Compound; Symmetry; Functional; Result
Mg₃S₂Se; #9; SCAN+rVV10; cell volume (Z = 4) 562.8 Å³
IrSb₃ (iridium triantimonide); #204; r2SCAN0; "cell volume 789.1 Å³; number of atoms in the cell 32"